{"compound": "YbNa2GeO4", "space_group": "I-42m, #121", "system": "at T = 300 K", "method": "DFT-r2SCAN", "cubic forces at classical thermal displacements percent of harmonic": 20, "four phonon percent of heat carrying phonons scattering": 5, "tunnelling percent of conductivity": 2}
{"compound": "Zn2MnP2O8", "space_group": "P2_1/c, #14", "system": "at T = 600 K", "method": "r2SCAN+U", "cubic forces at classical thermal displacements percent of harmonic": 19, "four phonon percent of heat carrying phonons scattering": 36, "tunnelling percent of conductivity": 48}
{"compound": "Ti2CaSrO6", "space_group": "Pmc2_1, #26", "system": "at T = 300 K", "method": "DFT-r2SCAN", "cubic forces at classical thermal displacements percent of harmonic": 14, "four phonon percent of heat carrying phonons scattering": 10, "tunnelling percent of conductivity": 37}
{"compound": "Fe2SrO4", "space_group": "P2_1/m, #11", "system": "at T = 300 K", "method": "r2SCAN+U", "cubic forces at classical thermal displacements percent of harmonic": 15, "four phonon percent of heat carrying phonons scattering": 4, "tunnelling percent of conductivity": 5}
{"compound": "BaGeOF4", "space_group": "Pbcm, #57", "system": "at T = 600 K", "method": "DFT-r2SCAN", "cubic forces at classical thermal displacements percent of harmonic": 23, "four phonon percent of heat carrying phonons scattering": 17, "tunnelling percent of conductivity": 28}
{"compound": "Fe2La2O3S2", "space_group": "I4/mmm, #139", "system": "at T = 300 K", "method": "DFT-r2SCAN", "cubic forces at classical thermal displacements percent of harmonic": 17, "four phonon percent of heat carrying phonons scattering": 16, "tunnelling percent of conductivity": 7}
{"compound": "pyrochlore Pt2Tl2O7", "system": "at T = 600 K", "method": "DFT-r2SCAN", "cubic forces at classical thermal displacements percent of harmonic": 17, "four phonon percent of heat carrying phonons scattering": 11, "tunnelling percent of conductivity": 9}
{"compound": "TiMgLa2O6", "space_group": "P2_1/c, #14", "system": "at T = 300 K", "method": "DFT-r2SCAN", "cubic forces at classical thermal displacements percent of harmonic": 13, "four phonon percent of heat carrying phonons scattering": 6, "tunnelling percent of conductivity": 13}
{"compound": "brownmillerite AlMnSr2O5", "system": "at T = 600 K", "method": "r2SCAN+U", "cubic forces at classical thermal displacements percent of harmonic": 22, "four phonon percent of heat carrying phonons scattering": 23, "tunnelling percent of conductivity": 39}
{"compound": "MgBa2O3", "space_group": "C2/c, #15", "system": "at T = 300 K", "method": "DFT-r2SCAN", "cubic forces at classical thermal displacements percent of harmonic": 18, "four phonon percent of heat carrying phonons scattering": 9, "tunnelling percent of conductivity": 22}
{"compound": "Sr2ZnZrS5", "space_group": "Cmc21", "system": "at 300 K", "method": "DFT-r2SCAN", "cubic forces at classical thermal displacements percent of harmonic": 20, "four phonon percent of heat carrying phonons scattering": 15, "tunnelling percent of conductivity": 17}
{"compound": "Ba6SrZrB6O18", "space_group": "R-3, #148", "system": "at T = 600 K", "method": "DFT-r2SCAN", "cubic forces at classical thermal displacements percent of harmonic": 20, "four phonon percent of heat carrying phonons scattering": 17, "tunnelling percent of conductivity": 46}
{"compound": "ilmenite-type TlSbO3", "space_group": "R-3", "system": "at 600 K", "method": "r2SCAN+rVV10", "cubic forces at classical thermal displacements percent of harmonic": 20, "four phonon percent of heat carrying phonons scattering": 16, "tunnelling percent of conductivity": 14}
{"compound": "MgTa2O6", "space_group": "P321", "system": "at 600 K", "method": "DFT-r2SCAN", "cubic forces at classical thermal displacements percent of harmonic": 20, "four phonon percent of heat carrying phonons scattering": 8, "tunnelling percent of conductivity": 24}
{"compound": "ZrGeTe4", "space_group": "Cmc21", "system": "at 600 K", "method": "r2SCAN+rVV10", "cubic forces at classical thermal displacements percent of harmonic": 26, "four phonon percent of heat carrying phonons scattering": 10, "tunnelling percent of conductivity": 4}
{"compound": "fergusonite NbNdO4", "system": "at T = 300 K", "method": "DFT-r2SCAN", "cubic forces at classical thermal displacements percent of harmonic": 14, "four phonon percent of heat carrying phonons scattering": 15, "tunnelling percent of conductivity": 11}
{"compound": "Li2C2N8·2H2O", "space_group": "P-1, #2", "system": "at T = 300 K", "method": "r2SCAN+rVV10", "cubic forces at classical thermal displacements percent of harmonic": 11}
{"compound": "Al4Sc2Sr6O15", "space_group": "C2, #5", "system": "at T = 300 K", "method": "DFT-r2SCAN", "cubic forces at classical thermal displacements percent of harmonic": 14, "four phonon percent of heat carrying phonons scattering": 13, "tunnelling percent of conductivity": 32}
{"compound": "γ-Co2SiO4", "system": "at T = 600 K", "method": "r2SCAN+U", "cubic forces at classical thermal displacements percent of harmonic": 21, "four phonon percent of heat carrying phonons scattering": 9, "tunnelling percent of conductivity": 8}
{"compound": "CdHg2Te2S", "space_group": "Cmc2_1, #36", "system": "at T = 300 K", "method": "r2SCAN+rVV10", "cubic forces at classical thermal displacements percent of harmonic": 26, "four phonon percent of heat carrying phonons scattering": 41, "tunnelling percent of conductivity": 21}
{"compound": "murdochite-type MnMg6O8", "system": "at T = 300 K", "method": "r2SCAN+U", "cubic forces at classical thermal displacements percent of harmonic": 13, "four phonon percent of heat carrying phonons scattering": 4, "tunnelling percent of conductivity": 4}
{"compound": "Cr5CsSe8", "space_group": "C2/m, #12", "system": "at T = 300 K", "method": "DFT-r2SCAN", "cubic forces at classical thermal displacements percent of harmonic": 17, "four phonon percent of heat carrying phonons scattering": 9, "tunnelling percent of conductivity": 4}
{"compound": "Sr5P4", "space_group": "Cmce, #64", "system": "at T = 600 K", "method": "r2SCAN+rVV10", "cubic forces at classical thermal displacements percent of harmonic": 27, "four phonon percent of heat carrying phonons scattering": 9, "tunnelling percent of conductivity": 21}
{"compound": "BiScIn2O6", "space_group": "R3", "system": "at 300 K", "method": "DFT-r2SCAN", "cubic forces at classical thermal displacements percent of harmonic": 16, "four phonon percent of heat carrying phonons scattering": 7, "tunnelling percent of conductivity": 10}
{"compound": "Bi2Ca2Sr2O", "space_group": "I4/mmm, #139", "system": "at T = 300 K", "method": "r2SCAN+rVV10", "cubic forces at classical thermal displacements percent of harmonic": 16, "four phonon percent of heat carrying phonons scattering": 15, "tunnelling percent of conductivity": 4}
{"compound": "PbFCl-type CaHBr", "system": "at T = 600 K", "method": "r2SCAN+rVV10", "cubic forces at classical thermal displacements percent of harmonic": 27, "four phonon percent of heat carrying phonons scattering": 12, "tunnelling percent of conductivity": 9}
{"compound": "InCuF6", "space_group": "R-3, #148", "system": "at T = 600 K", "method": "DFT-r2SCAN", "cubic forces at classical thermal displacements percent of harmonic": 29, "four phonon percent of heat carrying phonons scattering": 16, "tunnelling percent of conductivity": 12}
{"compound": "ZnRh2Te4", "space_group": "Fd-3m", "system": "at 300 K", "method": "r2SCAN+rVV10", "cubic forces at classical thermal displacements percent of harmonic": 17, "four phonon percent of heat carrying phonons scattering": 5, "tunnelling percent of conductivity": 2}
{"compound": "Sr5Se4S", "space_group": "I4/mmm, #139", "system": "at T = 600 K", "method": "r2SCAN+rVV10", "cubic forces at classical thermal displacements percent of harmonic": 24, "four phonon percent of heat carrying phonons scattering": 20, "tunnelling percent of conductivity": 8}
{"compound": "VTiN2", "space_group": "P4/mmm, #123", "system": "at T = 300 K", "method": "DFT-r2SCAN", "cubic forces at classical thermal displacements percent of harmonic": 14, "four phonon percent of heat carrying phonons scattering": 31, "tunnelling percent of conductivity": 1}
{"compound": "CrAuS2", "space_group": "R-3m, #166", "system": "at T = 600 K", "method": "DFT-r2SCAN", "cubic forces at classical thermal displacements percent of harmonic": 24, "four phonon percent of heat carrying phonons scattering": 28, "tunnelling percent of conductivity": 1}
{"compound": "orthorhombic-I HfO2", "system": "at T = 300 K", "method": "DFT-r2SCAN", "cubic forces at classical thermal displacements percent of harmonic": 12, "four phonon percent of heat carrying phonons scattering": 3, "tunnelling percent of conductivity": 4}